Crystal	Symmetry	Method	Result
trigonal Sn2Bi2Po5	P-3m1, trigonal	r2SCAN+rVV10	cohesive energy 2.85 eV/atom; states at Fermi level 0.002 per eV per atom; unenhanced Sommerfeld coefficient 0.045 mJ/(mol K²); density 8.84 g/cm³; formation energy with spin-orbit coupling -0.077 eV/atom
tetragonal Mg3ZnIn12	P4/mmm, tetragonal	r2SCAN	cohesive energy 2.24 eV/atom; states at Fermi level 0.35 per eV per atom; unenhanced Sommerfeld coefficient 13.3 mJ/(mol K²); density 6.54 g/cm³
orthorhombic Hf6Cr5Si7	Pnma, orthorhombic	r2SCAN	cohesive energy 5.50 eV/atom; states at Fermi level 0.51 per eV per atom; unenhanced Sommerfeld coefficient 21.8 mJ/(mol K²); density 9.13 g/cm³; formation energy with spin-orbit coupling -0.601 eV/atom
orthorhombic LaIn6Bi	Cmmm, orthorhombic	r2SCAN	cohesive energy 2.80 eV/atom; states at Fermi level 0.51 per eV per atom; unenhanced Sommerfeld coefficient 9.68 mJ/(mol K²); density 7.70 g/cm³; formation energy with spin-orbit coupling -0.223 eV/atom
cubic NpGa3	Pm-3m, cubic	r2SCAN	cohesive energy 3.65 eV/atom; states at Fermi level 0.49 per eV per atom; unenhanced Sommerfeld coefficient 4.64 mJ/(mol K²); density 9.57 g/cm³; formation energy with spin-orbit coupling -0.415 eV/atom
V6ZnGa	Amm2	r2SCAN	cohesive energy 4.17 eV/atom; states at Fermi level 0.78 per eV per atom; unenhanced Sommerfeld coefficient 14.64 mJ/(mol K²); density 6.78 g/cm³
La5Y	P4/mmm	r2SCAN	cohesive energy 3.98 eV/atom; states at Fermi level 1.08 per eV per atom; unenhanced Sommerfeld coefficient 15.30 mJ/(mol K²); density 5.75 g/cm³
orthorhombic Cr2RhIr	Cmmm, orthorhombic	r2SCAN	cohesive energy 5.08 eV/atom; states at Fermi level 1.08 per eV per atom; unenhanced Sommerfeld coefficient 10.20 mJ/(mol K²); density 12.17 g/cm³; formation energy with spin-orbit coupling -0.198 eV/atom
rock-salt ytterbium monotelluride (YbTe)	-	r2SCAN+rVV10	cohesive energy 4.21 eV/atom; states at Fermi level 0.44 per eV per atom; unenhanced Sommerfeld coefficient 2.06 mJ/(mol K²); density 8.27 g/cm³; formation energy with spin-orbit coupling -1.801 eV/atom
monoclinic Mg2In6Sn	C2/m, monoclinic	r2SCAN	cohesive energy 2.36 eV/atom; states at Fermi level 0.43 per eV per atom; unenhanced Sommerfeld coefficient 9.09 mJ/(mol K²); density 6.17 g/cm³; formation energy with spin-orbit coupling -0.020 eV/atom
monoclinic Tl3PaU2Te6	C2/m, monoclinic	r2SCAN+rVV10	cohesive energy 4.22 eV/atom; states at Fermi level 0.26 per eV per atom; unenhanced Sommerfeld coefficient 7.4 mJ/(mol K²); density 8.31 g/cm³; formation energy with spin-orbit coupling -0.753 eV/atom
orthorhombic MgIn14Bi	Amm2, orthorhombic	r2SCAN	cohesive energy 2.35 eV/atom; states at Fermi level 0.41 per eV per atom; unenhanced Sommerfeld coefficient 15.4 mJ/(mol K²); density 7.22 g/cm³; formation energy with spin-orbit coupling 0.001 eV/atom
TiTaMn4	F-43m	r2SCAN	cohesive energy 4.33 eV/atom; states at Fermi level 0.88 per eV per atom; unenhanced Sommerfeld coefficient 12.48 mJ/(mol K²); density 9.14 g/cm³; formation energy with spin-orbit coupling -0.071 eV/atom
tetragonal VCoAl2	P4/mmm, tetragonal	r2SCAN	cohesive energy 4.54 eV/atom; states at Fermi level 0.39 per eV per atom; unenhanced Sommerfeld coefficient 3.64 mJ/(mol K²); density 5.35 g/cm³
monoclinic In4Sn	C2/m, monoclinic	r2SCAN	cohesive energy 2.52 eV/atom; states at Fermi level 0.44 per eV per atom; unenhanced Sommerfeld coefficient 5.15 mJ/(mol K²); density 7.23 g/cm³; formation energy with spin-orbit coupling 0.048 eV/atom
orthorhombic As3P	Pmm2, orthorhombic	r2SCAN	cohesive energy 2.92 eV/atom; states at Fermi level 0.06 per eV per atom; unenhanced Sommerfeld coefficient 0.60 mJ/(mol K²); density 5.09 g/cm³
monoclinic Yb4Ni10Ga21	C2/m, monoclinic	r2SCAN	cohesive energy 3.75 eV/atom; states at Fermi level 0.46 per eV per atom; unenhanced Sommerfeld coefficient 37.8 mJ/(mol K²); density 8.69 g/cm³; formation energy with spin-orbit coupling -0.497 eV/atom
NaLi3Pa2S6	C2/m	r2SCAN	cohesive energy 4.71 eV/atom; states at Fermi level 0.18 per eV per atom; unenhanced Sommerfeld coefficient 5.2 mJ/(mol K²); density 4.66 g/cm³; formation energy with spin-orbit coupling -1.694 eV/atom
In2Ga2Sn	C2/m	r2SCAN	cohesive energy 2.68 eV/atom; states at Fermi level 0.37 per eV per atom; unenhanced Sommerfeld coefficient 4.40 mJ/(mol K²); density 6.71 g/cm³; formation energy with spin-orbit coupling 0.067 eV/atom
hexagonal YbRu2	P63/mmc, hexagonal	r2SCAN	cohesive energy 5.07 eV/atom; states at Fermi level 1.71 per eV per atom; unenhanced Sommerfeld coefficient 12.12 mJ/(mol K²); density 12.04 g/cm³; formation energy with spin-orbit coupling -0.234 eV/atom
monoclinic In8Ga3	C2/m, monoclinic	r2SCAN	cohesive energy 2.47 eV/atom; states at Fermi level 0.41 per eV per atom; unenhanced Sommerfeld coefficient 10.7 mJ/(mol K²); density 6.76 g/cm³
Mg2In3Sn	Fmmm	r2SCAN	cohesive energy 2.40 eV/atom; states at Fermi level 0.34 per eV per atom; unenhanced Sommerfeld coefficient 4.86 mJ/(mol K²); density 5.82 g/cm³; formation energy with spin-orbit coupling -0.087 eV/atom
tetragonal Rh2CrIn	I4/mmm, tetragonal	r2SCAN	cohesive energy 4.51 eV/atom; states at Fermi level 0.50 per eV per atom; unenhanced Sommerfeld coefficient 4.68 mJ/(mol K²); density 10.21 g/cm³
tetragonal Mg2In8Al	P4/mmm, tetragonal	r2SCAN	cohesive energy 2.40 eV/atom; states at Fermi level 0.40 per eV per atom; unenhanced Sommerfeld coefficient 10.3 mJ/(mol K²); density 6.12 g/cm³